First-principles data

Compound  Space group  Theory  Remark  Magnetic moment [μB/formula unit]
LaBiO2Te  I4_1/amd  r²SCAN+rVV10  -  0.00
La2Rh4CoBi3  P-4m2  N12  another spin order may be lower  1.96
Mg10Cd4SnTe16  Pma2  r²SCAN+rVV10  -  0.00
CsSi3P2  Fdd2  r²SCAN+rVV10  -  0.00
InBF4  Cmcm  r²SCAN+rVV10  -  0.00
Fe13Si2  P-1  r²SCAN  -  32.49
Fe4Si  I4/m  r²SCAN  -  10.03
BaCeO(O2)2  Pmmm  r²SCAN  -  0.00
BaMgSbF  P4/nmm  HSE06  -  0.00
KHg2(SO3)Cl3  Cmc21  r²SCAN+rVV10  -  0.00
Mg2Co3As  R-3m  PBEsol+SOC  other calculations of this phase find no net moment  2.06
Y5Mg4Cu  P4/mmm  r²SCAN  -  0.79
rhodonite (MnSiO3)  -  r²SCAN+U  -  1.0
CaIn2AlH4  I-42m  r²SCAN+rVV10  -  0.00
USiO4  I4_1/a  PBEsol+U  another spin order may be lower  2.00
NaLi2GdBi2  P-3m1  r²SCAN  -  0.00